When Gd2Fe17N3 (#166) is calculated with r2SCAN meta-GGA, the average Bader volume of Gd is 16.2 Å3, the average Bader volume of Fe is 12.6 Å3 and the average Bader volume of N is 10.1 Å3.

We ran r2SCAN+U on WP2O7 (#205) and found that its CBM effective mass is 3.30 m₀.

When MgCrRu2 (#123) is calculated with r2SCAN meta-GGA, the V_zz at the Mg nucleus is 0.31 ×10²¹ V/m², the quadrupole asymmetry parameter for magnesium is 0.00, the unsigned quadrupole coupling constant (QCC) of Mg is 1.49 MHz, the highest Mg NQR frequency is 0.446 MHz, the V_zz at the Cr nucleus is 0.73 ×10²¹ V/m² and the quadrupole asymmetry parameter for chromium is 0.00.

When In2CrZr2Se6 (#12) is calculated with r2SCAN+rVV10, the atomic volume is 26 Å³/atom.

When AgAlSiTe4 (#82) is calculated with r2SCAN+rVV10, the r2SCAN Boltzmann-transport lattice thermal conductivity κ_l along the best-conducting direction at 300 K is 2.53 W/(m K).

We ran r2SCAN+rVV10 on Sr2Ca4Bi3F2 (#139) and found that its ε″ (interband, 3 eV) is 7.8 and its ε″ (interband, 5 eV) is 9.1.

When Sr2NiZn2P3 (P63/mmc) is calculated with r2SCAN meta-GGA, the shear modulus is 46.8 GPa, the elastic modulus is 116 GPa, the lateral contraction ratio ν is 0.24, the volumetric mass density is 4.71 g/cm3, the bulk modulus (K) is 74.9 GPa and the A^U is 0.11.

When Ir2PdGa3 (#123) is calculated with MACE-MPA-0 (machine-learned potential), the B_0 is 194 GPa.